Simulation summary

r2SCAN run on AlNa3H6 in #14 finished: bulk elastic modulus = 33 GPa
r2SCAN run on Co2NiAl in I-4m2, (100) surface, 9.1 Å film finished: work function = 4.7 eV
HSE06+D3 run on C6Br4O6Ru2 in C2/m finished: volume = 20 Å³ per atom
r2SCAN run on Al2Ga3Hf in #65 finished: ε_2 at 0.5 eV excluding the intraband (Drude) term = 118, ε_2 at 0.75 eV excluding the intraband (Drude) term = 81, ε_2 at 1 eV excluding the intraband (Drude) term = 61, ε_2 at 1.25 eV excluding the intraband (Drude) term = 54, ε_2 at 1.5 eV excluding the intraband (Drude) term = 41, ε_2 at 2 eV excluding the intraband (Drude) term = 28
r2SCAN+rVV10 run on BiBaF5 in #15 finished: theoretical density = 6.72 g cm⁻³, decomposition energy (negative if stable) = 15 meV/atom, energy of cohesion = 4.68 eV/atom
r2SCAN run on Rh2CaO4 in #62 finished: valence-band separation E_v1 − E_v2 = 0.00 eV
r2SCAN+rVV10 run on Mn3Te8 in #148 finished: magnetic moment at the Mn site = 4.25 Bohr magnetons
r2SCAN+rVV10 run on Cs4B2S5 in #8 finished: electron effective mass along b = 0.66 m_e, electron effective mass at 16° from the c axis = 0.85 m_e, electron eff. mass (16° off the (100) normal) = 1.0 m_e
HSE06 run on MoB2 in #59 finished: calculated band gap = 0.0 eV [measured: MoB2 (phase not stated): band gap 0 eV (a metal, no gap)]
r2SCAN+U shifted to the HSE06 gap run on NiRhRuO6 in P-31c finished: calculated offset of the absorption onset above the band gap = 0.15 eV, photon energy at which the direct absorption coefficient reaches 10 μm⁻¹ = 0.96 eV, direct absorption coefficient at 589 nm = 23 per μm, ideal solar cell efficiency for a 0.5 μm thick absorber with direct absorption only = 22.6 %
HLE17 run on Al5Ga2P7 in #160 finished: conduction-band effective mass = 0.21 m_e
r2SCAN+rVV10 run on SnY3Te2 in #15 finished: number of 5s electrons per tellurium atom in filled states = 1.6, centroid of the occupied Te 5s PDOS (E_F = 0) = -12.67 eV, number of 5p electrons per tellurium atom in filled states = 4.5, centroid of the occupied Te 5p PDOS (E_F = 0) = -4.35 eV
r2SCAN+rVV10 with HSE06 band edges run on monolayer SnSe on Ag(100) (remark: this method failed a lab check: a barrier's change between two contacts, against spectra) finished: electron injection barrier = 0.58 eV, hole injection barrier = 0.965 eV
HSE06 + spin-orbit coupling run on ScAgCa2Te4 in #10 finished: intrinsic S at 600 K = -32 uV/K, intrinsic S at 900 K = -60 uV/K
r2SCAN run on NbSb2 (10-1) surface in #12, top layer Sb, then Sb and Nb finished: work function = 4.8 eV
r2SCAN run on GaSrS3 in #2 finished: Ga quadrupolar coupling magnitude = 28.4 MHz, highest pure quadrupole resonance frequency of gallium = 15.3 MHz
r2SCAN run on RhZr3 in #123 finished: principal EFG component V_zz at the Rh site = -2.81 ×10²¹ V/m², η of the EFG at Rh = 0.00
HSE06 run on Os2Nd3O10 in #12 (remark: 4f levels left out) finished: calculated band gap = 0.0 eV
r2SCAN run on Ga2Sr3P4 in #15, at 600 K finished: lattice thermal conductivity along the a axis within a single 100 nm grain = 0.95 W/mK, lattice contribution to the thermal conductivity along b within one grain of size 100 nm = 1.0 W/mK, phonon thermal conductivity in the c direction inside one 100 nm grain = 0.91 W/mK
r2SCAN run on Ti8Al4C3O in P-3m1 finished: theoretical density = 4.14 g cm⁻³, decomposition energy (negative if stable) = 30 meV/atom, energy of cohesion = 5.83 eV/atom, electronic DOS g(E_F) = 0.35 per eV per atom
r2SCAN run on Na2NpTi2S6 in C2/m finished: Ti quadrupolar coupling magnitude = 21.0 MHz, highest pure quadrupole resonance frequency of titanium = 4.51 MHz
r2SCAN+rVV10 run on tetragonal platinum manganese (110) on a trigonal silicon nitride (10-10) substrate (remark: this method failed a lab check: work of separation) finished: work of interfacial separation = 2.30 J/m^2
r2SCAN run on Y8NSe3S4 in #166 finished: DOS at the Fermi level = 0.35 per eV per atom
r2SCAN+rVV10 run on C10H8HgI2N2S2 in C2/c finished: conduction-band effective mass = 2.50 m_e
r2SCAN run on Ca7Ge3N2 in Cmmm finished: modulus of rigidity = 39 GPa, elastic modulus (E) = 94 GPa
r2SCAN run on Cs4CuGe2O7 in P-1 finished: volume = 22 Å³ per atom
r2SCAN + spin-orbit coupling run on Ba4In6O13 in Iba2 (remark: The undoped crystal's own electrons and holes change the coefficient by 10 μV/K or more up to 10¹⁸ per cm³ at 900 K, and the second set's often at heavier doping and lower temperature too. Those values hang on the gap, and on giving electrons and holes the same relaxation time. r2SCAN usually makes a gap too narrow. HSE06 gives these bands a gap of 1.65 eV) finished: S_a (undoped, 600 K) = -159 uV/K, S_a (undoped, 900 K) = -110 uV/K, intrinsic b-axis thermopower at 600 K = -854 uV/K, intrinsic b-axis thermopower at 900 K = -612 uV/K, c-axis Seebeck coefficient α_c (undoped, T = 600 K) = -99 uV/K, c-axis Seebeck coefficient α_c (undoped, T = 900 K) = -60 uV/K
r2SCAN+rVV10 run on C17H14FeO3 in #2 finished: E above hull = 218 meV/atom, energy of cohesion = 5.21 eV/atom, theoretical density = 1.60 g cm⁻³
r2SCAN + spin-orbit coupling run on Al2BaSi3O4N4 in #36 finished: spin-orbit-induced spin splitting in the valence band = 0.00 meV, conduction-band spin splitting = 0.00 meV
r2SCAN+U run on PuYTlCl6 in #163 finished: E above hull = 72 meV/atom, theoretical density = 4.12 g cm⁻³
r2SCAN run on InPt2Y6 in #71 finished: formation enthalpy = -0.8 eV/atom
r2SCAN run on Ag2ScInO4 in P-3m1 finished: conduction-band effective mass = 0.42 m_e